First-principles data

* MoRh$_2$ [#194]: r2SCAN+rVV10 unit cell volume 86.79 Å³, number of formula units Z 2